DFT results

According to r2SCAN+U, CsNaPuF6 in P-31c has a volume of 22.2 Å³/atom.